We ran MACE-MPA-0 (machine-learned potential) on Ba2CdTe3 (Pnma) and found that its cell volume V (Z = 4) is 932.1 Å³.